Rh4SiZn2Zr (space group P4/mmm, tetragonal) | DFT (r2SCAN) | resistivity–mean free path product along the worst axis: 38.4 ×10⁻¹⁶ Ω m²